Simulation summary

When an isolated sheet of Hg6S3Se2Te is calculated with SCAN (remark: doubtful), the orientationally averaged effective hole mass (harmonic average) is 0.240 mₑ.
We ran GGA-PBEsol on scheelite-type O4SiZr (+1.5% biaxial strain in the (110) plane, other dimensions held) and found that its orientationally averaged effective hole mass (harmonic average) is 1.578 mₑ, its E_strain is 6.685 meV atom⁻¹ and its average in-plane stress (σ_xx + σ_yy)/2 (tensile > 0) is 7.598 GPa.
We ran WC on InNaS2 in P-3m1 and found that its orientationally averaged effective hole mass (harmonic average) is 0.662 mₑ, its VRH shear modulus G is 26.61 GPa, its isotropic Young's modulus in the Voigt–Reuss–Hill (VRH) scheme is 67.64 GPa, its elastic tensor component C11 is 101.2 GPa and its elastic tensor component C12 is 39.64 GPa.
We ran LDA on Cd3PbSSe3 in Pmm2 and found that its orientationally averaged effective hole mass (harmonic average) is 0.774 mₑ.
We ran AM05+U+SOC on Br2Cl4Cs2Mn in I4/mmm and found that its orientationally averaged effective hole mass (harmonic average) is 1.813 mₑ, its maximum site-projected spin moment is 3.514 μB and its maximum absolute local orbital moment is 0.003 μB.
We ran GGA-PBEsol on Ag2Bi2F4SSe in Amm2 and found that its orientationally averaged effective hole mass (harmonic average) is 0.518 mₑ and its ω_max(Γ) of the simulation cell is 384.3 cm^-1.
When C2I4O2Pt2 in C2/c (-0.75% biaxial strain in the (001) plane) is calculated with r2SCAN+D3(BJ) (remark: doubtful), the orientationally averaged effective hole mass (harmonic average) is 2.007 mₑ.
When Cd4AsSe2I in Ama2 is calculated with r²SCAN, the orientationally averaged effective hole mass (harmonic average) is 0.162 mₑ and the energy per atom referenced to the I-42m atomic arrangement is 6.265 meV atom⁻¹.